Computed values

formula & symmetry & system & method & result \\
\hline
monoclinic Al$_2$Ag$_2$GeO$_6$ & C2/m, monoclinic & - & r2SCAN meta-GGA & energy of formation -2.0 eV per atom \\
Lu(SeO3)F & P21/m & Cl on O's site, site 2e at 0.08 0.25 0.47, in the growth that favours it most & r²SCAN with HSE06 band edges & formation energy with Fermi level at valence band top (charge +1) -0.20 eV; formation energy with Fermi level at valence band top (charge 0) 2.03 eV; formation energy with Fermi level at valence band top (charge -1) 5.24 eV \\